Ni8Sb (space group I4/mmm) / PBEsol+DMFT / Sommerfeld parameter γ: 73.107 mJ/(mol K²)
monoclinic Ni$_{4}$PtPdB$_{2}$ (space group Pm, monoclinic) / PBEsol+DMFT / Sommerfeld parameter γ: 15.152 mJ/(mol K²)
hexagonal molybdenum digermanide (MoGe2) (space group P6$_{2}$22, hexagonal) / PBEsol+DMFT / Sommerfeld parameter γ: 0.981 mJ/(mol K²)
monoclinic Nb$_{2}$Ta$_{2}$C$_{3}$ (space group C2/m, monoclinic) / PBEsol+DMFT / Sommerfeld parameter γ: 6.580 mJ/(mol K²)
TiZnGa (space group P-6m2), (11-20) surface, 4.2 Å film / PBEsol+DMFT / Sommerfeld parameter γ: 13.308 mJ/(mol K²)
Co4CuGa5 (space group P4/mmm) / PBEsol+DMFT / Sommerfeld parameter γ: 22.90 mJ/(mol K²)
cubic Ni$_{6}$LuSe$_{8}$ (space group Fm-3m, cubic) / PBEsol+DMFT / Sommerfeld parameter γ: 36.16 mJ/(mol K²)
CoAuCu (space group P3m1), +2% biaxial strain in the (11-20) plane / PBEsol+DMFT / Sommerfeld parameter γ: 101.52 mJ/(mol K²)